compound; symmetry; method; calculated spin-resolved band gap (one channel) [eV]
Ag3ZrBr8; R-3m; hybrid DFT (HSE06); 2.99
Cs3Na2LaCl9; #164; hybrid DFT (HSE06); 6.65
NaAg2NiF6; #14; hybrid DFT (HSE06); 4.78
K3Mn4F12; #229; hybrid DFT (HSE06); 9.19
Ra2NiTaO6; Fm-3m; hybrid DFT (HSE06); 4.47
K3NaNi2Cl9; #164; hybrid DFT (HSE06); 3.29